DFT results

We ran DFT-PBEsol on Cl replacing O (ClO) in trigonal Ag5Pb2O6 (space group P-31m) (1 in 12) and found that its average DOS within approximately ±0.4 eV of the Fermi level is 0.125 states/eV per atom. We ran r2SCAN+rVV10 on orthorhombic PbAl2SnO6 (space group Amm2) and found that its median of the energy distribution of optical transitions is 7.194 eV. When tetragonal Gd2SbO2 (space group I4/mmm) is calculated with PBEsol+SOC, the net magnetization is 2.77 μB per atom. When orthorhombic NbVO5 (space group Pnma) is calculated with DFT-r2SCAN, the G is 28 GPa and the Young's modulus (Y) is 69 GPa.